Simulation summary

Q: What does PBEsol+D3(BJ) give for In₂N₄SiZn (#121)?
A: The calculated band gap is 1.02 eV.

Task: estimate the HSE06 hybrid DFT result for K3AgNi2Cl9 (P-3m1).
Answer: sizes of the largest moments within atomic spheres (Ni) 1.61 μB and sizes of the largest moments within atomic spheres (Ag) 0.26 μB

Q: What does AM05 give for a (1 0 0)-oriented surface of beta-Cl₃CrRb (film thickness 18.0 Å) (remark: not the ground state)?
A: The largest spin moment on one atom is 3.840 μB.

Q: What does r2SCAN+U give for F₆SrW (#148)?
A: The mean Bader charge (Sr) is 1.77 e, the mean Bader charge (W) is 2.77 e and the mean Bader charge (F) is -0.76 e.